DFT (r2SCAN) predicts that SmPdZn (P$\bar{6}$2m) has a states at the Fermi level of 0.66 per eV per atom.